Computed values

Ag$_{3}$Au$_{12}$Cr [P4/mmm, no. 123], $\mathrm{Cd_{Ag}}$ (site 2 of 2), 1 in 6 by DFT (r2SCAN) => density of states N(E) averaged over approximately E$_{F}$ ± 0.4 eV 0.315 states/eV per atom, spin polarisation of the electronic states near the Fermi level 4.30 %, net spin magnetisation per cell 8.871 Bohr magnetons, largest single-site spin moment (m$_{max}$) 3.993 Bohr magnetons
Cr2TiW2N5 [P3m1], neutral Cr vacancy (site 1 of 2), 40-atom cell by vdW-DF2 (remark: doubtful) => density of states N(E) averaged over approximately E$_{F}$ ± 0.4 eV 0.501 states/eV per atom, spin polarisation of the electronic states near the Fermi level 19.13 %, net spin magnetisation per cell 6.43 Bohr magnetons, largest single-site spin moment (m$_{max}$) 1.532 Bohr magnetons
SnLa$_{2}$Ge$_{2}$ [P4/mbm, no. 127] by DFT (PBEsol) => density of states N(E) averaged over approximately E$_{F}$ ± 0.4 eV 0.457 states/eV per atom
CuIr$_{2}$Ti [P4/mmm, no. 123], $\mathrm{Ni_{Cu}}$, 1 in 8 by DFT (r2SCAN) => density of states N(E) averaged over approximately E$_{F}$ ± 0.4 eV 0.711 states/eV per atom